Calculated properties

## SbI3Br2Cl6 (P-1, no. 2)
r2SCAN + SOC results
spin splitting of the valence band: 0.00 meV
VB spin-splitting coefficient α: 0.00 eV Å
energy separation of the spin-split conduction bands: 0.00 meV
k-linear conduction-band spin-splitting coefficient: 0.00 eV Å